Compound & Space group & Theory & Result \\
\hline
Ta2Ru2CN & Pm, no. 6 & hybrid DFT (HSE06) & unit-cell volume (Z = 1) 74.37 Å³ \\
ZnInHfN3 & P6_3mc, no. 186 & DFT (r2SCAN) & unit-cell volume (Z = 2) 158.2 Å³ \\
ZnBr2 & I4_1/acd, no. 142 & r²SCAN+D4 & unit-cell volume 2824 Å³; number of formula units Z 32 \\
CdZn3S4 & R3m, no. 160 & OFR2 & unit-cell volume (hexagonal axes) 494.0 Å³; number of formula units Z 3; volume per atom 20.58 Å³ \\
SrRhAs2 & Cmcm & DFT (r2SCAN) & unit-cell volume (16 atoms) 341.0 Å³; volume per atom 21.31 Å³ \\
As6F6 & R-3m & r²SCAN+rVV10 & unit-cell volume (hexagonal axes) 722.9 Å³; number of atoms in the cell 36 \\
Ge3Ir2Te3 & R-3 & r²SCAN+rVV10 & unit-cell volume (hexagonal axes, 96 atoms) 2174 Å³; volume per atom 22.65 Å³ \\
Ge2Si3C3Sn2 & R3m, no. 160 & MACE-MPA-0 (machine-learned potential) & unit-cell volume (hexagonal axes, Z = 3) 515.4 Å³; volume per atom 17.18 Å³ \\
Cu2GaAlSe4 & Ama2 & DFT (PBEsol) & unit-cell volume (32 atoms) 688.8 Å³; volume per atom 21.52 Å³ \\
Sn2SSe & Pmc2_1, no. 26 & rev-vdW-DF2 & unit-cell volume 208.4 Å³; number of formula units Z 2; volume per atom 26.04 Å³ \\
Ba2Ru3O8 & C2/m, no. 12 & DFT (r2SCAN) & unit-cell volume (Z = 2) 389.0 Å³ \\
Cu6AsN & Fm-3m, no. 225 & hybrid DFT (HSE06) & unit-cell volume 594.9 Å³; number of atoms in the cell 32; volume per atom 18.59 Å³ \\
Pb2GaVO6 & P4/mmm, no. 123 & PET-OMat-S (machine-learned potential) & unit-cell volume (Z = 1) 121.9 Å³ \\
Zr2ON2 & C2/m & r²SCAN+rVV10 & unit-cell volume 363.0 Å³; number of formula units Z 6 \\
C5H6N4O & P2_1/c, no. 14 & r²SCAN+rVV10 & unit-cell volume (64 atoms) 561.3 Å³ \\
RbLiZnCl4 & I-4 & r²SCANh & unit-cell volume 401.5 Å³; number of atoms in the cell 14 \\